Computed values

When K3AgCr2O8 [P-3m1] is calculated with vdW-DF-cx, the conventional cell volume (14 atoms) is 222.9 Å³. When rhombohedral InBiSe2 [R3m] is calculated with rVV10, the volume of the conventional unit cell (hexagonal axes) is 367.5 Å³ and the number of atoms in the cell is 12. When tetragonal SrGeN2 [I-42d] is calculated with DFT-HSE06, the unit cell volume is 228.6 Å³ and the number of atoms in the cell is 16. We ran MACE-MPA-0 (machine-learned potential) on PtS [P42/m] and found that its cell volume V (16 atoms) is 282.7 Å³. We ran EAM (force field) on orthorhombic NiCu5Pd3 [Imm2] and found that its cell volume is 232.0 Å³ and its number of formula units Z is 2. We ran DFT-PBE on trigonal TiMoN2 [P3m1] and found that its volume of the unit cell is 48.06 Å³ and its number of atoms in the cell is 4. When hexagonal ordered Zr0.5Ti0.5Te [P-6m2] is calculated with r²SCAN+rVV10, the unit-cell volume is 90.36 Å³, the number of atoms in the cell is 4 and the volume per atom is 22.59 Å³. We ran DFT-PBEsol on tetragonal Hf3RuRh2 [P4/mmm] and found that its unit-cell volume is 100.1 Å³ and its number of formula units Z is 1.